Calculated properties

r2SCAN+U gives monoclinic lutetium tungsten oxide LuWO4 (space group P2/c, #13) an energy offset ΔE to the next same-spin valence band of 2.59 eV.
r²SCAN gives cubic calcium dysprosium rhenium hydride CaDyReH6 (space group F-43m, #216) a closest Re–H contact distance of 1.77 Å, a closest Ca–H contact distance of 2.53 Å and a closest Dy–H contact distance of 2.53 Å.
r²SCAN gives LaZr2Sn (space group Cmcm) a modulus of rigidity (G) of 35.1 GPa, a tensile modulus of 89.6 GPa, a lateral contraction ratio ν of 0.28, a theoretical density of 6.53 g cm⁻³, a hydrostatic bulk modulus of 66.6 GPa and a universal anisotropy of 0.75.
HSE06 + SOC predicts that rhombohedral tin triphosphide (SnP3) (space group R-3m, #166) has an intrinsic Saa(300 K) of 4 uV/K, an intrinsic Saa(600 K) of 7 uV/K, an intrinsic Saa(900 K) of 10 uV/K, an intrinsic Seebeck coefficient along the c axis at 300 K of 1 uV/K, an intrinsic Seebeck coefficient along the c axis at 600 K of 3 uV/K and an intrinsic Seebeck coefficient along the c axis at 900 K of 4 uV/K.
r²SCAN gives triclinic nickel rhodium selenide NiRhSe6 (space group P-1, #2) an energy offset ΔE to the next same-spin valence band of 0.19 eV.
HSE06 + SOC gives electrons in Ba3Ta2S8 (space group P2/m) a maximum S²σ/τ at 300 K of 2.8 ×10¹⁰ W/(m K² s), a maximum S²σ/τ at 600 K of 6.7 ×10¹⁰ W/(m K² s) and a maximum S²σ/τ at 900 K of 9.3 ×10¹⁰ W/(m K² s).
HSE gives tetragonal VGeSb (space group I4mm, #107) a lowest zone-centre optic mode frequency (negative when imaginary) of 154.1 cm-1.
r²SCAN gives triclinic hafnium molybdenum oxide Hf2MoO5 (space group P-1, #2) a modulus of rigidity (G) of 49 GPa and a tensile modulus of 133 GPa.